formula; symmetry; system; functional; E_vac − E_CBM [eV]
ZnMnAl4Se8; P-4; (110) surface, top layer ZnAlSe2 (out of ZnMnAl2Se4), then Al2Se4, from the bulk band edges; HSE06 hybrid DFT; 3.67
C17H9Cl2NO3Pb; P-1; (11-1) surface, top layer H (out of C2HCl), then C, 2 H, 2 C, 2 C, OH, C2Cl (out of C2HCl) and Cl, from the bulk band edges; HSE06 hybrid DFT; 4.02
CrPSe3S; C2/m; (001) surface, top layer 2 Se, then Se, from the bulk band edges; r²SCAN+rVV10; 5.02
CdZn4Se5; I-4m2; (001) surface, ending in half a plane of Zn over Se, Zn, Se, Zn, Se and Zn, from the bulk band edges; HSE06 hybrid DFT; 3.86